Computed values

ferroelectric LiTaO3 (#161) by r²SCAN, on the structure from r²SCAN → ε_∞ (r2SCAN) 4.62; vs lab value: electronic permittivity = 4.75 (single crystal, at 500 nm, along c, square of index near 500 nm, not long-wavelength limit)